Co-Pt-Cu-Al compound CoPt4CuAl2 (space group P4/mmm) by r²SCAN -> total magnetization per formula unit 0.00 μ_B
Ni-In compound Ni3In (space group Pm-3m) by OFR2 -> magnetic moment per formula unit 0.78 μB
europium palladium antimonide EuPdSb (space group Pnma) by PBE+U -> total spin moment per formula unit 0.00 μB
La-Pt-Tl compound LaPt2Tl (space group P6_3/mmc) by r²SCAN -> net magnetic moment 0.00 μB/formula unit
titanium nickel germanide TiNiGe (space group Pnma) by r²SCAN -> magnetic moment 0.00 μB/formula unit
barium tungsten oxide Ba3WO6 (space group Fm-3m) by r²SCAN+rVV10 -> magnetic moment per formula unit 0.00 μB
CrV4O4F2 (space group P2/m) by r²SCAN+U -> magnetic moment 0.00 μB/formula unit
Sc-Cu compound ScCu3 (space group Pmmn) by r²SCAN -> total spin moment per formula unit 0.00 μB
WMoPt4 (space group Pmmm) by r²SCAN -> magnetic moment per formula unit 0.00 μB
Cr9C7N2 (space group Amm2) by r²SCAN -> magnetic moment 0.00 μB/formula unit
SrVOF4 (space group Fdd2) by r²SCAN (remark: another spin order may be lower) -> magnetic moment 1.00 μB per formula unit
zirconium titanium silicide ZrTiSi2 (space group Pmc2_1) by r²SCAN -> total magnetization per formula unit 0.00 μ_B